Computed values

NaSn₂As₂ (R3̄m)
functional: DFT (r2SCAN)
spin polarisation of the current, negative for the minority spin: 0.00 %
lowest plasma frequency of any direction: 1.94 eV
highest plasma frequency of any direction: 2.98 eV
resistivity times mean free path: 34.7 10⁻¹⁶ Ω m²
resistivity times mean free path, along the best axis: 29.2 10⁻¹⁶ Ω m²
resistivity times mean free path, along the worst axis: 55.7 10⁻¹⁶ Ω m²

TbDyCu₂O₂Se₂ (P4mm)
functional: hybrid DFT (HSE06)
remark: 4f levels left out
theoretical band gap: 2.41 eV